Calculated properties

Q: What does r²SCAN give for orthorhombic Sc<sub>3</sub>Ni<sub>4</sub>Ge<sub>4</sub> (scandium nickel germanide) in Immm?
A: The magnetic moment is 0.00 μB/atom.

Task: estimate the r2SCAN+rVV10 result for orthorhombic Cs<sub>2</sub>BaInBi<sub>2</sub> intermetallic in Pmc2<sub>1</sub>.
Answer: field gradient Vzz (Ba) 7.06 ×10²¹ V/m², field gradient's asymmetry (Ba) 0.43, quadrupole coupling size (Ba) 40.3 MHz, highest NQR line (Ba) 20.7 MHz, field gradient Vzz (In) 6.09 ×10²¹ V/m² and field gradient's asymmetry (In) 0.12

Q: What does r²SCAN give for LiNbO3-type SnZnO<sub>3</sub>?
A: The density is 6.84 g/cm³, the energy above competing phases is 32 meV/atom and the cohesive energy is 4.36 eV/atom.

Q: What does r2SCAN+rVV10 give for Nd3Au3Bi4 in I-43d (at 300 K)?
A: The frequency below which heat is carried (90%) is 57 cm-1.